{"formula": "TiNb3O6", "sg": "R-3", "case": "at 600 K", "xc": "r²SCAN+U", "lattice thermal conductivity (a) [W/(m K)]": 5.3, "lattice thermal conductivity (b) [W/(m K)]": 5.3, "lattice thermal conductivity (c) [W/(m K)]": 6.2}
{"formula": "Ge3Te4", "sg": "C2/m", "xc": "r²SCAN+rVV10", "permittivity at 633 nm (ε1)": 17, "permittivity at 633 nm (ε2)": 19}
{"formula": "La in place of Co at the interface of CoSi2(001) on Si0.5Ge0.5(001)", "case": "1.62×10¹⁴ per cm²", "xc": "HSE06 hybrid DFT", "remark": "another sort of site lies lower; a lone dopant may differ; an idealized interface; the same calculation in r2SCAN failed its lab check", "electron barrier [eV]": 0.47, "hole barrier [eV]": 0.46}
{"formula": "Cs4Rb3NaH8", "sg": "R-3m", "xc": "r²SCAN+rVV10 shifted to the HSE06 gap", "onset of direct absorption at 1 per μm [eV]": 3.19, "calculated onset above band gap [eV]": 0.29, "onset of direct absorption at 10 per μm [eV]": 3.91, "direct absorption at 589 nm [per μm]": 0.00, "efficiency of an ideal solar cell 0.5 μm thick by direct absorption [%]": 2.7}
{"formula": "K2MgMnCl6", "sg": "R-3m", "xc": "r²SCAN+U+rVV10", "nearest neighbours (Mg–Cl) [Å]": 2.44, "nearest neighbours (Mn–Cl) [Å]": 2.49, "nearest neighbours (K–Cl) [Å]": 3.49}
{"formula": "(10-1) Na3Mg2SbO6 surface", "sg": "C2/m", "xc": "r²SCAN+rVV10", "surface energy [J/m²]": 1.11}
{"formula": "SnGe5Se5Te", "sg": "P3m1", "xc": "HSE06 hybrid DFT", "remark": "doubtful: it includes the strain energy of another functional's geometry", "formation energy [eV per atom]": -0.18}
{"formula": "NbCuSi", "sg": "P4/nmm", "xc": "isotropic Eliashberg theory in PBEsol", "superconducting temperature by isotropic Eliashberg theory [K]": 0.0}
{"formula": "CuSbAs2", "sg": "I-42d", "case": "at 600 K", "xc": "r²SCAN+rVV10", "lattice thermal conductivity (a) [W/(m K)]": 4.7, "lattice thermal conductivity (b) [W/(m K)]": 4.7, "lattice thermal conductivity (c) [W/(m K)]": 4.4}
{"formula": "Y3Rh8In", "sg": "R3m", "xc": "r2SCAN meta-GGA", "permittivity at 633 nm (ε1)": -15, "permittivity at 633 nm (ε2)": 31}
{"formula": "Mg2AlSi2", "sg": "P-1", "xc": "r2SCAN meta-GGA", "mean Bader basin volume (Mg) [Å³]": 6.9, "mean Bader basin volume (Al) [Å³]": 10.1, "mean Bader basin volume (Si) [Å³]": 33.7}
{"formula": "alpha-SnS", "sg": "Pnma", "case": "holes", "xc": "r²SCAN with spin–orbit coupling", "remark": "The undoped crystal's own electrons and holes change the coefficient by 10 μV/K or more up to 10¹⁸ per cm³ at 600 K and up to 10¹⁹ at 900 K, and the second set's often at heavier doping and lower temperature too. Those values hang on the gap, and on giving electrons and holes the same relaxation time. r2SCAN usually makes a gap too narrow. HSE06 gives these bands a gap of 0.66 eV", "highest power factor over relaxation time (600 K) [×10¹⁰ W/(m K² s)]": 18, "highest power factor over relaxation time (900 K) [×10¹⁰ W/(m K² s)]": 30}
{"formula": "Li3Zn2SbO6", "sg": "C2/m", "xc": "r2SCAN meta-GGA", "volume [Å³ per atom]": 9.6}
{"formula": "(C6H10N2)(ClO4)2", "sg": "P-1", "xc": "r²SCAN+rVV10", "electrons per atom (filled shells, N 2p)": 3.9, "band centre from the valence band top (filled shells, N 2p) [eV]": -7.31, "electrons per atom (filled shells, Cl 3p)": 1.4, "band centre from the valence band top (filled shells, Cl 3p) [eV]": -7.45}
{"formula": "Nb9O21(PO4)", "sg": "C2", "xc": "r2SCAN meta-GGA", "bulk over shear modulus": 2.20, "longitudinal sound speed [km/s]": 7.78, "transverse sound speed [km/s]": 4.14, "mean sound speed [km/s]": 4.62, "Debye temperature [K]": 579, "minimum lattice thermal conductivity [W/(m K)]": 1.6}
{"formula": "Ba2Pt6GaSi", "sg": "R-3m", "xc": "r2SCAN meta-GGA", "interband ε2 (3 eV)": 12, "interband ε2 (5 eV)": 5.3}